DFT results

- BaFPZn (space group P4/nmm): r²SCAN+rVV10 with independent particles and HSE06's gap, at long wavelengths long-wave birefringence by independent particles 0.240, long-wave refractive index by independent particles 2.57